WOSBr in C2 / r2SCAN+rVV10 / net magnetic moment μ 0.0 μB per atom
NiP2S6 in P2 / r2SCAN+rVV10 / net magnetic moment μ 0.0 μB per atom
Pa2NiAsP in P63/mmc, No. 194 / r²SCAN / net magnetic moment μ 0.0 μB per atom
TiV2Ge3Sb3 in P4/nmm, No. 129 / r²SCAN / net magnetic moment μ 0.0 μB per atom
intermetallic CaY2Co2 in R-3m, No. 166 / GGA-PBEsol (remark: the magnetic order is undecided) / net magnetic moment μ 0.1 μB per atom
intermetallic Ca3La2Pb3 in P63/mcm, No. 193 / r2SCAN+rVV10 / net magnetic moment μ 0.0 μB per atom
yttrium copper silicide Y2CuSi3 in Pmm2, No. 25 / r²SCAN / net magnetic moment μ 0.0 μB per atom
V-phase Ti4Ni4Si7 / r²SCAN / net magnetic moment μ 0.0 μB per atom